{"compound": "RhPtAs", "space_group": "F-43m, No. 216", "method": "r2SCAN", "unscreened plasma energy of free electrons [eV]": 4.41, "lowest plasmon [eV]": 9.10, "plasmonic quality −ε1/ε2 at 633 nm": 0.08, "sunlight absorbed by an opaque piece [%]": 46, "daylight through a 10 nm film [%]": 30, "mean interband ε2 from 800 to 2500 nm": 27}
{"compound": "Mg2HfNb3N6", "space_group": "C2/m, No. 12", "method": "r2SCAN", "unscreened plasma energy of free electrons [eV]": 3.42, "least unscreened plasma energy over polarisations [eV]": 2.33, "lowest plasmon [eV]": 15.75, "plasmonic quality −ε1/ε2 at 633 nm": 0.43, "sunlight absorbed by an opaque piece [%]": 52}